Formula, Symmetry, Theory, Result
CaCd2, P6/mmm, GGA-PBEsol, unit cell volume 74.58 Å³; number of formula units Z 1
GaMn2Ta, P4/mmm, WC, cell volume V (4 atoms) 52.87 Å³; volume per atom 13.22 Å³
body-centered tetragonal lithium boron nitride, -, r2SCANh, volume of the unit cell 440.2 Å³; number of atoms in the cell 48
SnInCu, R-3m, GGA-PBEsol, "conventional cell volume (hexagonal axes, 18 atoms) 378.2 Å³"
PbCaCl4, C2/m, r2SCAN+rVV10, unit cell volume (12 atoms) 349.8 Å³
CsPbBr3 (cesium lead bromide), Amm2, PET-OMat-S (machine-learned potential), cell volume (20 atoms) 841.9 Å³
Pt9Cu2Zn, P4/mmm, r2SCAN meta-GGA, unit cell volume (Z = 1) 174.5 Å³; volume per atom 14.54 Å³
Hf4K3CsTe8, R3m, HSE06 hybrid DFT, unit cell volume (hexagonal axes) 1529 Å³; number of atoms in the cell 48
MnCuO2F2, Cmmm, r2SCAN+rVV10, unit cell volume 266.9 Å³; number of atoms in the cell 24; volume per atom 11.12 Å³
CdAs2 (cadmium diarsenide), I4_122, HSE06+D3, cell volume (Z = 4) 286.6 Å³
TlLiBr2, Cmcm, r2SCAN meta-GGA, unit cell volume 479.4 Å³; number of formula units Z 4
InPS3, C2/m, r2SCAN+D3(BJ), volume of the conventional unit cell (Z = 4) 430.3 Å³; volume per atom 21.52 Å³
MgS (magnesium sulfide), P6_3mc, PET-MAD-S 1.6 (machine-learned potential), volume of the conventional unit cell 363.3 Å³; number of formula units Z 8; volume per atom 22.71 Å³
GaPtSr, P2_13, GGA-PBEsol, cell volume V 296.2 Å³; number of formula units Z 4
Al2RaSe4, I422, r2SCAN+rVV10, unit cell volume 417.1 Å³; number of atoms in the cell 14; volume per atom 29.79 Å³
NbScMg2O6, Pmm2, GGA-PBEsol, cell volume (Z = 1) 134.9 Å³
PdMn2Te4, C2/m, r2SCAN meta-GGA, cell volume (Z = 2) 344.3 Å³
AlNi12P3, P4/mmm, GGA-PBEsol, cell volume 166.4 Å³; number of formula units Z 1
BiLa4AsSb2, P2/m, HSE06 hybrid DFT, volume of the unit cell 271.1 Å³; number of formula units Z 1
ZrRe2, P63/mmc, r2SCAN meta-GGA, unit cell volume 208.4 Å³; number of atoms in the cell 12
SnSiN2, P-6m2, DFT-LDA, unit cell volume 56.02 Å³; number of formula units Z 1
AgSbSiO5, Pnna, r2SCAN meta-GGA, unit cell volume 861.4 Å³; number of formula units Z 8
CuY3O6, P-1, r2SCAN meta-GGA, conventional cell volume (Z = 1) 128.6 Å³
BiZnCsBr6, P312, SOGGA, cell volume 345.5 Å³; number of formula units Z 1